PBE gives Cs2MoHgF6 in Fm-3m a cell volume of 1006 Å³ and a number of formula units Z of 4.
r2SCAN predicts that SrAl₃B in P4/mmm has a conventional cell volume (Z = 2) of 180.6 Å³.
PBE+D3(BJ) gives SbB₅N₆ in Amm2 a conventional cell volume (24 atoms) of 252.5 Å³ and a volume per atom of 10.52 Å³.
r2SCAN gives NaCdSb in Pnma a unit cell volume (12 atoms) of 323.2 Å³ and a volume per atom of 26.93 Å³.
SCAN+rVV10 gives ZrS₂ in P2₁/c a volume of the unit cell of 244.3 Å³ and a number of formula units Z of 4.
r2SCAN predicts that KNpTaO6 in Imma has a unit-cell volume (36 atoms) of 613.4 Å³ and a volume per atom of 17.04 Å³.
r2SCAN gives NaCrH₄ in P2₁ a cell volume of 118.0 Å³ and a number of formula units Z of 2.
PET-OMat-S (machine-learned potential) predicts that CsSnI₃ in Pnma has a unit cell volume of 946.2 Å³, a number of formula units Z of 4 and a volume per atom of 47.31 Å³.
r2SCANh gives inverse spinel NiFe₂O₄ in Imma a conventional cell volume of 286.7 Å³ and a number of formula units Z of 4.
r2SCAN gives Cu₇Sn in Fm3̄m a unit cell volume of 408.6 Å³ and a number of formula units Z of 4.
r2SCAN+U gives ordered inverse spinel Mg₂VO₄ in P4₁22 a volume of the conventional unit cell (Z = 4) of 294.0 Å³.
PET-OMat-S (machine-learned potential) predicts that Ge in Ia-3 has a unit-cell volume (16 atoms) of 348.8 Å³.
MS2 predicts that Ta₂Nb₃ in Fmmm has a volume of the unit cell of 354.2 Å³ and a number of formula units Z of 4.
r2SCAN predicts that Lu2ZrO5 in Cmcm has a cell volume (32 atoms) of 478.4 Å³.
r2SCAN gives Cd5ZnS4Se2 in Pmm2 a unit-cell volume (12 atoms) of 305.7 Å³ and a volume per atom of 25.48 Å³.
TM gives MnP-type IrSi a volume of the conventional unit cell (Z = 4) of 111.1 Å³.